Calculations on Cs2RbRuF6 (I4/m) with PET-OMat-S (machine-learned potential) yield a unit-cell volume of 418.8 Å³ and a number of formula units Z of 2.
With HSE06, we obtain for SrScCuTe3 (Cmcm) a unit-cell volume of 670.0 Å³ and a number of atoms in the cell of 24.
With r2SCAN-L, we obtain for Ba2I3Br (P-3m1) a unit-cell volume of 237.6 Å³ and a number of formula units Z of 1.
Calculations on zinc-blende InP (F-43m) with GFN1-xTB (tight binding) yield a unit-cell volume of 213.4 Å³, a number of atoms in the cell of 8 and a volume per atom of 26.67 Å³.
Calculations on AgGaI4 (I-4) with r2SCAN+rVV10 yield a unit-cell volume (12 atoms) of 459.7 Å³.
Calculations on Cu2CdGeTe2Se2 (C2) with BLYP+D3(BJ) yield a unit-cell volume (16 atoms) of 419.0 Å³.
Calculations on V5S8 (C2/m) with r2SCAN yield a unit-cell volume (26 atoms) of 498.2 Å³.
Calculations on Sc5YO9 (P3m1) with PET-OMAD-S+D3(BJ) (machine-learned potential) yield a unit-cell volume of 164.8 Å³, a number of atoms in the cell of 15 and a volume per atom of 10.99 Å³.
With r2SCAN, we obtain for hcp Mg (P63/mmc) a unit-cell volume of 44.88 Å³ and a number of atoms in the cell of 2.
Calculations on In4Ga2Te3Se3 (P3m1) with r2SCAN+D4 yield a unit-cell volume (12 atoms) of 373.3 Å³.
Calculations on CdO (Fm-3m) with PBE yield a unit-cell volume of 109.4 Å³ and a number of formula units Z of 4.
Calculations on Rb3I2Cl (Cmcm) with PET-OMAD-S (machine-learned potential) yield a unit-cell volume of 1049 Å³ and a number of formula units Z of 4.